Computed values

r2SCAN+rVV10 run on C6H8MnO4 (C2/c) finished: zz component of the Mn electric-field-gradient tensor in its principal axis system = -3.81 ×10²¹ V/m², electric field gradient asymmetry η at the manganese nucleus = 0.28, magnitude of e²qQ/h at the Mn site = 30.4 MHz, highest-frequency Mn NQR line = 8.99 MHz
PBEsol run on BaPdO3 (P6_3/mmc) finished: formation energy = -1.58 eV per atom